First-principles data

We ran r2SCAN+D3 on L12 Fe3Pt in Pm-3m and found that its volume of the unit cell (Z = 1) is 51.88 Å³.
When the lithium telluride Li3Te2 in P-3m1, No. 164 is calculated with r2SCAN, the unit cell volume is 118.5 Å³ and the number of atoms in the cell is 5.
When PbSi7C3Ge5 in R3m, No. 160 is calculated with HSE12, the volume of the unit cell (hexagonal axes) is 859.0 Å³, the number of atoms in the cell is 48 and the volume per atom is 17.90 Å³.
When VBGe2 in P3m1, No. 156 is calculated with PET-OMat-S (machine-learned potential), the conventional cell volume (4 atoms) is 61.73 Å³.
We ran r2SCAN+SOC on the sodium thallium chloride Na2TlCl3 in Immm, No. 71 and found that its conventional cell volume (Z = 2) is 314.3 Å³.
When LaAg6Sn6 intermetallic in Immm, No. 71 is calculated with r2SCAN, the unit cell volume is 583.2 Å³ and the number of atoms in the cell is 26.
We ran rVV10 on VPtSSe3 in P3m1, No. 156 and found that its volume of the unit cell (6 atoms) is 126.4 Å³.
We ran HSE06 on Li3SrCaPN4 in P21/m, No. 11 and found that its cell volume V (Z = 2) is 231.8 Å³ and its volume per atom is 11.59 Å³.
We ran MACE-MPA-0 (machine-learned potential) on the cesium sodium hafnium selenide Cs2Na2HfSe4 in C222, No. 21 and found that its cell volume is 691.0 Å³ and its number of formula units Z is 2.
We ran HSE06 on Sr15Ti16SnO48 in Fmm2 and found that its unit cell volume (320 atoms) is 3818 Å³.
We ran PBEsol on the lead calcium titanium oxide PbCaTi2O6 in P4/mmm, No. 123 and found that its unit cell volume is 117.2 Å³ and its number of atoms in the cell is 10.
We ran HSE06 on the rubidium potassium silver arsenide RbKAgAs in P21/m, No. 11 and found that its cell volume V is 256.9 Å³ and its number of formula units Z is 2.
We ran PBEsol on Cd2TeS in Cm and found that its unit cell volume is 467.5 Å³, its number of formula units Z is 4 and its volume per atom is 29.22 Å³.
When In3BP3As in Amm2, No. 38 is calculated with GFN1-xTB (tight binding), the unit-cell volume (Z = 2) is 363.3 Å³.
When Ti3PbBi2 intermetallic in P-6m2, No. 187 is calculated with r2SCAN, the volume of the unit cell is 140.9 Å³ and the number of atoms in the cell is 6.
We ran SevenNet-0 (machine-learned potential) on the gallium aluminum nitride GaAlN2 in P3m1, No. 156 and found that its unit cell volume is 44.65 Å³ and its number of formula units Z is 1.
When Sr4Pt3Cu in Pmm2 is calculated with r2SCAN+rVV10, the conventional cell volume (Z = 1) is 209.8 Å³.
When the vanadium chromium germanide V6CrGe in Pm-3, No. 200 is calculated with r2SCAN, the unit cell volume (8 atoms) is 105.4 Å³.
When the iridium palladium nickel silicide IrPd2Ni5Si8 in Pm, No. 6 is calculated with PBE, the conventional cell volume (Z = 1) is 212.4 Å³.
We ran PBEsol on CGeSi4 in P3m1, No. 156 and found that its unit-cell volume (12 atoms) is 205.2 Å³ and its volume per atom is 17.10 Å³.
We ran PBEsol on LiZrCoPb intermetallic in F-43m, No. 216 and found that its volume of the conventional unit cell (16 atoms) is 250.7 Å³.
We ran PBE on SrZrAg2Ga2 intermetallic in Imm2, No. 44 and found that its volume of the conventional unit cell (Z = 2) is 266.3 Å³ and its volume per atom is 22.20 Å³.
When the rubidium cesium rhodium fluoride Rb2CsRhF6 in Fm-3m, No. 225 is calculated with optB88-vdW, the volume of the unit cell (40 atoms) is 825.6 Å³.
We ran MS2 on the calcium niobium oxide Ca3Nb2O8 in R-3m, No. 166 and found that its unit cell volume (hexagonal axes) is 567.2 Å³ and its number of formula units Z is 3.
We ran PET-OMat-S (machine-learned potential) on Al3AsP2 in Cmc21 and found that its conventional cell volume is 520.8 Å³ and its number of atoms in the cell is 24.
We ran r2SCAN+U on the rubidium barium plutonium oxide RbBa2PuO6 in P21/c, No. 14 and found that its unit-cell volume (20 atoms) is 370.6 Å³ and its volume per atom is 18.53 Å³.
We ran PBEsol on the barium strontium zirconium oxide BaSrZr2O6 in Cmmm, No. 65 and found that its conventional cell volume (20 atoms) is 284.9 Å³.
When ScTaRu2 intermetallic in Fm-3m, No. 225 is calculated with r2SCAN, the cell volume (Z = 4) is 253.4 Å³.
When CsBrF6 in R-3m is calculated with PBEsol+D3(BJ), the unit cell volume (hexagonal axes, Z = 3) is 429.0 Å³.
We ran HSE06 on Ca2AlNbO6 in C2/m and found that its unit cell volume is 221.3 Å³ and its number of atoms in the cell is 20.
When rutile (TiO2) is calculated with r2SCAN, the conventional cell volume (Z = 2) is 62.41 Å³ and the volume per atom is 10.40 Å³.
When Hf4ZrN4 in I4/m is calculated with TM, the unit-cell volume is 231.0 Å³, the number of formula units Z is 2 and the volume per atom is 12.83 Å³.